At the PBEsol+DMFT level, Cr₃V₃Ge₂ (space group R32) shows a Sommerfeld coefficient of 12.240 mJ/(mol K²).
According to PBEsol+DMFT, Ti3In (space group Pm-3n) has a Sommerfeld coefficient of 15.964 mJ/(mol K²).